{"compound": "PdCoRuW", "space_group": "Pmmm, No. 47", "method": "MS-B86bl", "net magnetic moment μ [μ_B/atom]": 0.30}